r2SCAN+U gives Sr6Mn2RuO12 (C2/m) a magnetic moment at the Mn site of 3.04 μB and a magnetic moment at the Ru site of -1.46 μB.

r2SCAN+rVV10 predicts that S-Se-Ge glass (36 at.% Se and 8 at.% Ge, balance S) (remark: a learned potential made the glass) has a site-averaged Ge Born charge of 2.39 e, a site-averaged S Born charge of -0.36 e and a site-averaged Se Born charge of 0.01 e.

r2SCAN predicts that Pt6RhZn (P4/mmm, No. 123) has a smallest platinum–platinum separation d_min of 2.75 angstrom, a Pt–Zn nearest-neighbor distance of 2.75 angstrom and a Rh–Pt nearest-neighbor distance of 2.76 angstrom.

r2SCAN+U predicts that CdF9K3Mn2 (P-3m1, No. 164) has a Mn–F nearest-neighbor distance of 2.09 angstrom, a Cd–F nearest-neighbor distance of 2.20 angstrom and a K–F nearest-neighbor distance of 2.99 angstrom.

r2SCAN+rVV10 shifted to the HSE06 gap gives CsYTiS4 (P21/m) a static refractive index n(0) of 2.26, an ε∞ of 5.11, a refractive index at 589 nm of 2.40, a double refraction at long wavelengths of 0.103, a birefringence Δn at 589 nm of 0.141 and an Abbe no. of 11.

r2SCAN with HSE06 band edges gives Ca(Zr) in polar orthorhombic O2Zr (remark: further charges may be stable) a zero-phonon line (ZPL) for electron capture at q = -1 of 4.48 eV, a reorganization energy for electron capture by the q = -1 defect of 1.11 eV, an average phonon energy ⟨ħω⟩ for electron trapping at a defect of charge -1 of 55 meV, a lower limit on the Huang–Rhys factor for electron capture by a center of charge -1 of 20.1, a configuration-coordinate crossing-point barrier for electron capture by the -1 charge state of 2.55 eV and an emission peak energy for radiative electron capture in charge state -1 of 3.37 eV.

r2SCAN gives Ag9La2Mg3 (C222, No. 21) a plasma frequency of 3.71 eV, a √⟨v_F²⟩ of 4.84 ×10⁵ m/s, a ρλ of 19.0 ×10⁻¹⁶ Ω m², a lowest plasma frequency ωp of 3.50 eV, a maximum Drude plasma frequency of 3.97 eV and a ρλ along the most favorable axis of 16.2 ×10⁻¹⁶ Ω m².

MS-B86bl predicts that Re substituting for Si in MgCu2SiSe4 (Pmn21) (1 in 4) (remark: doubtful: it includes the strain energy of another functional's geometry) has a substitutional energy of 3.27 eV.

r2SCAN gives AuNi3Zn2 (P4/mmm, No. 123) a real part of the relative permittivity at 633 nm of -8.2 and a dielectric loss factor ε″ at 633 nm wavelength of 14.

r2SCAN predicts that CoGaMo (I4mm, No. 107) has a G of 96.9 GPa, an E-modulus of 249 GPa, a Poisson's ratio (μ) of 0.28, a mass per unit volume of 9.46 g/cm3, a B of 191 GPa and a Ranganathan–Ostoja-Starzewski anisotropy index of 0.65.

r2SCAN predicts that ScTiTa2C4 (P2/m) has a stiffness coefficient c11 of 561 GPa, a stiffness coefficient c12 of 129 GPa, a stiffness coefficient c13 of 131 GPa, a stiffness coefficient c22 of 559 GPa, a stiffness coefficient c23 of 133 GPa and a stiffness coefficient c33 of 526 GPa.

HSE06 predicts that Hf3O2Te2Zr (P3m1, No. 156) has a density of states within about 0.2 eV of the Fermi energy of 0.453 states/eV per atom.

HSE06 predicts that Cs2In2O16Te6 (012) (P-1, No. 2) (O-terminated, with half a layer of Te, O, O and O beneath, from the bulk band edges) has a surface ionization potential (IP) of 6.83 eV.

mBJ predicts that ordered Ga0.875Al0.125N (Cm, No. 8) (at 4 GPa) has a direction-averaged hole mass mh (harmonic mean) of 0.612 m₀.

r2SCAN+U predicts that Ca3Cd3CoO8 (R-3m, No. 166) has a number of electrons in occupied 4d states per Cd atom of 10, a Cd 4d-band center vs. VBM (occupied states) of -6.59 eV, a number of electrons in occupied 3d states per Co atom of 6.9, a Co 3d-band center vs. VBM (occupied states) of -3.32 eV, a number of electrons in occupied 2p states per O atom of 5.2 and an O 2p-band center vs. VBM (occupied states) of -1.95 eV.

r2SCAN+U+rVV10 gives KNaCuBr4 (P21/m) a magnetic moment per atom of 0.00 Bohr magnetons per atom.

r2SCAN predicts that Pd12SbSn3 (P4/mmm, No. 123) has a heat of formation of -0.47 eV per atom.

isotropic Eliashberg theory in r2SCAN predicts that HfSi2Ta3 (Fmm2, No. 42) has a superconducting critical temperature Tc from the isotropic Eliashberg equations of 0.6 K.

G0W0+BSE predicts that beta-Cr2O7P2 (remark: not the ground state) has a ground-state direct-exciton binding energy of 4.822 eV.

r2SCAN gives I6O18SnSr (R-3, No. 148) an I–O nearest-neighbor distance of 1.80 angstrom, a Sn–O nearest-neighbor distance of 2.07 angstrom and a Sr–O nearest-neighbor distance of 2.71 angstrom.

r2SCAN+rVV10 predicts that C12H12N10NiO4S2 (P-1, No. 2) has a magnetic moment per atom of 0.05 Bohr magnetons per atom.

r2SCAN predicts that BiCs4Sb3 (P2_1, No. 4) has a heat of formation of -0.60 eV per atom.

r2SCAN+U predicts that La4Ni3O10 (Cmce) has an unscreened intraband plasma energy of 2.05 eV, a lowest principal unscreened plasma frequency of 0.19 eV, a lowest-energy plasmon of 11.99 eV, a solar absorptance αs (opaque) of 78 %, a luminous transmittance of a 10 nm thick film of 83 % and a bandwidth of hyperbolic dispersion of 0.33 eV.

r2SCAN gives LiLaRuH6 (P3m1) a hull distance of 61 meV atom⁻¹, a crystal binding energy relative to isolated atoms of 3.41 eV per atom and a mass per unit volume of 4.72 g/cm3.